Zr4CoNi (space group I422) was studied in PET-OMat-S (machine-learned potential), where its volume of the unit cell equals 221.2 Å³ and its number of atoms in the cell equals 12.
CuAlO2 (space group I-42d) was studied in MACE-MPA-0 (machine-learned potential), where its volume of the unit cell (16 atoms) equals 181.4 Å³.
PbGeTeO6 (space group P312) was studied in AM05, where its volume of the unit cell (Z = 1) equals 125.2 Å³ and its volume per atom equals 13.92 Å³.
Within r²SCAN, CoB2O4 (space group C2/c) (remark: not the ground state) is found to have a volume of the unit cell (Z = 4) of 215.7 Å³.
Within HSE, TiNiIn5 (space group P4/mmm) is found to have a volume of the unit cell (Z = 1) of 142.0 Å³ and a volume per atom of 20.28 Å³.
Sc2HfN3 (space group P-3m1) was studied in GGA-PBEsol, where its volume of the unit cell equals 67.26 Å³ and its number of atoms in the cell equals 6.
RbMoSbO6 (space group P4_1) was studied in r²SCAN, where its volume of the unit cell (Z = 4) equals 542.9 Å³ and its volume per atom equals 15.08 Å³.
Within r²SCAN, In3Al4P4As3 (space group R3m) is found to have a volume of the unit cell (hexagonal axes, Z = 3) of 994.4 Å³ and a volume per atom of 23.68 Å³.
Ni3Li (space group I4/mmm) was studied in SevenNet-l3i5 (machine-learned potential), where its volume of the unit cell (16 atoms) equals 172.2 Å³.
Ta5N6 (space group P6_3/mcm) was studied in r²SCAN, where its volume of the unit cell equals 242.7 Å³, its number of atoms in the cell equals 22 and its volume per atom equals 11.03 Å³.
Within r²SCAN, YCo2Ga2 (space group P4/nmm) is found to have a volume of the unit cell (Z = 2) of 159.9 Å³.
Within PET-OMAD-S (machine-learned potential), RuRh (space group C2) is found to have a volume of the unit cell (12 atoms) of 160.5 Å³.
Within r²SCAN, In4Si (space group P2_1/m) is found to have a volume of the unit cell (Z = 16) of 2062 Å³.
Within HSE, Li2PbGeSe4 (space group I-42m) is found to have a volume of the unit cell of 382.2 Å³, a number of formula units Z of 2 and a volume per atom of 23.88 Å³.
BaZnOS (space group Cmcm) was studied in r²SCAN+D3(BJ), where its volume of the unit cell equals 307.2 Å³ and its number of atoms in the cell equals 16.
Within PET-OMat-S (machine-learned potential), Na2LaBiSe4 (space group P2/m) is found to have a volume of the unit cell of 226.8 Å³ and a number of atoms in the cell of 8.